Simulation summary

According to r2SCAN+rVV10 shifted to the HSE06 gap, Ta$_{2}$Se$_{9}$ (space group P-1) has a calculated onset above band gap of 0.07 eV, an onset of direct absorption at 10 per μm of 2.15 eV, a direct absorption at 589 nm of 7.5 per μm and an efficiency of an ideal solar cell 0.5 μm thick by direct absorption of 30.1 %. At the r2SCAN+U shifted to the HSE06 gap level, FeCu$_{2}$Ba$_{2}$F$_{12}$ (space group P-1) shows a calculated onset above band gap of 0.06 eV, an onset of direct absorption at 10 per μm of 0.79 eV and a direct absorption at 589 nm of 0.45 per μm. At the r2SCAN+rVV10 shifted to the HSE06 gap level, In$_{5}$AgS$_{8}$ (space group P-42m) shows a calculated onset above band gap of 0.19 eV, an onset of direct absorption at 10 per μm of 3.37 eV, a direct absorption at 589 nm of 2.2 per μm and an efficiency of an ideal solar cell 0.5 μm thick by direct absorption of 21.3 %. According to r2SCAN shifted to the HSE06 gap, V$_{2}$PaTl$_{3}$S$_{6}$ (space group C2/m) has a calculated onset above band gap of 0.18 eV, an onset of direct absorption at 10 per μm of 1.79 eV, a direct absorption at 589 nm of 15 per μm and an efficiency of an ideal solar cell 0.5 μm thick by direct absorption of 28.0 %.